First-principles data

optB86b-vdW gives Ta3Mo5 (Immm, orthorhombic) a total magnetic moment per atom of 0.00 Bohr magnetons per atom.